First-principles data

Mg2NiAl (P63/mmc)
functional: LDA
computed bandgap energy: 0.00 eV

PuHgPbBr6 (P312, no. 149)
functional: r²SCAN+rVV10
computed bandgap energy: 0.24 eV

PtAgRbF6 (P312, no. 149)
functional: r2SCAN
computed bandgap energy: 2.71 eV

CuZr2As3 (P-4m2, no. 115)
functional: HSE06
computed bandgap energy: 0.00 eV